First-principles data

DFT-r2SCAN predicts that FrSeF₆ (R-3m) has a unit cell volume (hexagonal axes) of 462.5 Å³, a number of atoms in the cell of 24 and a volume per atom of 19.27 Å³.

SevenNet-0 (machine-learned potential) predicts that TlHGeF₆ (P1) has a unit cell volume of 151.2 Å³, a number of atoms in the cell of 9 and a volume per atom of 16.80 Å³.

DFT-HSE06 predicts that MgBe₂F₆ (P4₃2₁2) has a unit cell volume (36 atoms) of 527.8 Å³ and a volume per atom of 14.66 Å³.

CHGNet 0.3.0 (machine-learned potential) predicts that LiBiS₂ (P4/mmm) has a unit cell volume (4 atoms) of 88.59 Å³.

DFT-r2SCAN gives InAs (P6₃/mmc) a unit cell volume of 93.26 Å³ and a number of atoms in the cell of 4.

DFT-r2SCAN gives Sc₂Ni (Pnma) a unit cell volume (12 atoms) of 223.9 Å³.

PET-OMat-S+D3(BJ) (machine-learned potential) gives Bi6Se2S4Te3 (Cm) a unit cell volume (Z = 2) of 863.4 Å³ and a volume per atom of 28.78 Å³.

DFT-PBEsol gives Ru₂Co₂NiRh (Pmm2) a unit cell volume of 72.20 Å³, a number of formula units Z of 1 and a volume per atom of 12.03 Å³.